## triclinic Al1 Ga1 Mg1 Se1 Te3 [P1]
r2SCAN+rVV10 results
electric field gradient V_zz at Mg: -0.46 ×10²¹ V/m²
asymmetry parameter η of the Mg EFG tensor: 0.90
Mg NQCC (absolute value): 2.21 MHz
highest zero-field quadrupole resonance frequency of the Mg nuclei: 0.595 MHz
electric field gradient V_zz at Ga: 0.84 ×10²¹ V/m²
asymmetry parameter η of the Ga EFG tensor: 0.15

## Ca8PdGa2 [C2/m]
DFT (r2SCAN) results
E_f: -0.34 eV atom⁻¹